Calculated properties

[LDA] gamma-Ni₃₁Si₁₂: spin magnetic moment μS on the nickel atom = 0.00 Bohr magnetons